{"formula": "CaAg2TlF8", "sg": "P2/m, #10", "xc": "r2SCAN", "E above hull [meV/atom]": 29, "cohesive energy [eV/atom]": 3.65, "total density of states (TDOS) at EF [per eV per atom]": 0.30, "γ_band [mJ/(mol K²)]": 8.5, "density [g/cm3]": 6.17, "formation energy per atom including spin-orbit coupling [eV/atom]": -2.233}